DFT results

rock-salt SrTe in Fm-3m
functional: LDA
conventional cell volume (8 atoms): 277.9 Å³